## Bi2MnO6Ti (space group R3)
r2SCAN+U results
E(VB) − E(VB−1) in the spin channel of the valence-band maximum: 0.05 eV

## denningite-type MnO5Te2
r2SCAN+U results
E(VB) − E(VB−1) in the spin channel of the valence-band maximum: 0.00 eV

## AgMgS4U (space group Imma)
r2SCAN results
E(VB) − E(VB−1) in the spin channel of the valence-band maximum: 0.00 eV

## CmSi3N5 (space group P2_12_12_1)
r2SCAN results
E(VB) − E(VB−1) in the spin channel of the valence-band maximum: 0.02 eV